PET-OMat-S (machine-learned potential) run on BaNi2Ge2 [I4/mmm] finished: unit-cell volume (10 atoms) = 205.5 Å³
HSE06 run on CoMo2Nb3 [P4/mmm] finished: unit-cell volume (6 atoms) = 94.20 Å³
r²SCAN+rVV10 run on BaTlLiCl4 [P21/m] finished: unit-cell volume = 387.2 Å³, number of atoms in the cell = 14, volume per atom = 27.66 Å³
LDA run on SnCd2Se4 [I-42m] finished: unit-cell volume (14 atoms) = 380.6 Å³